First-principles data

When Ni on C's site in 4H-SiC (P63mc) (site 2a at 0 0 0.19) is calculated with r2SCAN with HSE06 band edges, the zero phonon line (electron capture at charge +2) is 1.61 eV, the relaxation energy (electron capture at charge +2) is 0.68 eV, the mean phonon energy (electron capture at charge +2) is 46 meV, the classical barrier to nonradiative capture (electron capture at charge +2) is 0.32 eV, the emission peak if radiative (electron capture at charge +2) is 0.94 eV and the emission width at 300 K (electron capture at charge +2) is 0.49 eV.